DFT results

According to DFT (r2SCAN), Mg₄Bi₂N (100) (I4/mmm) (8.7 Å film) has an average nearest-neighbor distance of 2.388 Å, a film thickness t from the outermost nuclear positions of 6.948 Å and a minimum nearest-neighbour distance of 2.102 Å.